Ba2CaSeO6 (space group No. 225) was studied in MACE-MPA-0+D3(BJ) (machine-learned potential), where its volume equals 14 Å³ per atom.

Within DFT (r2SCAN), Ti2MoP2 (space group No. 127) is found to have an interband ε2 (3 eV) of 14 and an interband ε2 (5 eV) of 11.

Within HSE06 + spin-orbit coupling, holes in ordered ZnSe0.75S0.25 (space group No. 160) is found to have a Seebeck coefficient at 900 K (doping 1e+18 per cm³) of 628 μV/K, a Seebeck coefficient at 900 K (doping 1e+19 per cm³) of 431 μV/K, a Seebeck coefficient at 900 K (doping 1e+20 per cm³) of 245 μV/K and a Seebeck coefficient at 900 K (doping 1e+21 per cm³) of 112 μV/K.

Mg5NiO6 (space group No. 12) was studied in hybrid DFT (HSE06), where its theoretical band gap equals 5.7 eV.